Computed values

When C5H13Cl3N2Zn (P21) is calculated with rVV10, the unit cell volume is 514.2 Å³, the number of atoms in the cell is 48 and the volume per atom is 10.71 Å³. When 21R-carborundum (R3m) is calculated with Vashishta (force field), the unit cell volume (hexagonal axes) is 433.3 Å³ and the number of formula units Z is 21. We ran DFT-r2SCAN on NaBa2LuO2(O2)2 (C2) and found that its volume of the conventional unit cell is 310.0 Å³ and its number of formula units Z is 2. When CsCaIrCl6 (P312) is calculated with r2SCAN+rVV10, the unit cell volume (9 atoms) is 288.4 Å³. When B3 aluminium arsenide is calculated with optB86b-vdW, the volume of the conventional unit cell is 186.1 Å³ and the number of atoms in the cell is 8. When zincblende mercury(II) telluride is calculated with DFT (LDA), the volume of the unit cell is 269.0 Å³ and the number of atoms in the cell is 8. When wurtzite gallium(III) antimonide is calculated with PET-OMat-S+D3(BJ) (machine-learned potential), the unit cell volume is 115.3 Å³ and the number of formula units Z is 2. When Cu5Ge2 (Cmcm) is calculated with DFT-r2SCAN, the volume of the unit cell (Z = 4) is 371.0 Å³ and the volume per atom is 13.25 Å³. When SrLa2Ni9In6 (P6/mmm) is calculated with DFT-r2SCAN, the unit-cell volume (18 atoms) is 326.2 Å³. We ran DFT-r2SCAN on La2LuAlS6 (R3) and found that its cell volume (hexagonal axes, Z = 3) is 695.2 Å³. When YZrTaO6 (C2/c) is calculated with DFT-r2SCAN, the unit cell volume is 455.8 Å³, the number of atoms in the cell is 36 and the volume per atom is 12.66 Å³. When K2ThI6 (P-31m) is calculated with r2SCAN+rVV10, the conventional cell volume is 431.3 Å³ and the number of atoms in the cell is 9. We ran MACE-MPA-0 (machine-learned potential) on MnFe2Pt2Ni7 (Pmmm) and found that its unit cell volume (Z = 1) is 146.5 Å³. When WC (P213) is calculated with rSCAN, the unit-cell volume is 83.95 Å³ and the number of formula units Z is 4. When Ti (Fm-3m) is calculated with DFT-PBEsol, the volume of the unit cell (4 atoms) is 66.52 Å³. We ran SevenNet-l3i5 (machine-learned potential) on ScPtO4 (P-1) and found that its unit-cell volume is 77.83 Å³, its number of formula units Z is 1 and its volume per atom is 12.97 Å³. We ran PET-OMAD-S (machine-learned potential) on LaRu4Sb12 (Im-3) and found that its conventional cell volume (34 atoms) is 794.5 Å³ and its volume per atom is 23.37 Å³. When CaAg3Al (P63/mmc) is calculated with DFT-r2SCAN, the unit cell volume is 209.6 Å³ and the number of atoms in the cell is 10. When TiCo (Cmcm) is calculated with r2SCAN+rVV10, the unit cell volume (16 atoms) is 206.8 Å³. When WFe2B3 (Cmcm) is calculated with DFT-r2SCAN, the cell volume is 215.0 Å³ and the number of formula units Z is 4. We ran rSCAN on CsVBr6 (F-43m) and found that its volume of the unit cell (Z = 4) is 1200 Å³ and its volume per atom is 37.50 Å³. We ran rev-vdW-DF2 on RbPb2AsBr2 (P-6m2) and found that its unit cell volume is 208.1 Å³ and its number of atoms in the cell is 6. We ran DFT-r2SCAN on LiInSi2O6 clinopyroxene and found that its cell volume (40 atoms) is 450.8 Å³ and its volume per atom is 11.27 Å³. We ran DFT (LDA) on ordered Ti0.5Zr0.5S2 (P-3m1) and found that its volume of the conventional unit cell (12 atoms) is 228.0 Å³. When LaGe2TaO6 (P4/mmm) is calculated with DFT-PBEsol, the volume of the unit cell (10 atoms) is 153.1 Å³ and the volume per atom is 15.31 Å³. We ran r2SCANh on Mg23SnN16 (P1) and found that its cell volume (40 atoms) is 496.0 Å³. We ran DFT-r2SCAN on Re2IrGaGe4 (P-4n2) and found that its conventional cell volume is 492.8 Å³, its number of atoms in the cell is 32 and its volume per atom is 15.40 Å³. We ran r2SCAN+D3(BJ) on Mo2SSe3 (Pmn21) and found that its unit cell volume is 237.8 Å³ and its number of atoms in the cell is 12. We ran DFT-r2SCAN on CoPb (P-3) and found that its volume of the conventional unit cell (42 atoms) is 918.5 Å³. We ran MACE-MPA-0 (machine-learned potential) on Ni7GeAs2 (I4/mmm) and found that its unit cell volume (20 atoms) is 255.6 Å³ and its volume per atom is 12.78 Å³. When Ti2Ta2Mo (C2/m) is calculated with DFT-r2SCAN, the conventional cell volume (10 atoms) is 170.6 Å³. We ran DFT-r2SCAN on PdTi3S6 (R-3) and found that its unit cell volume (hexagonal axes, 30 atoms) is 542.7 Å³.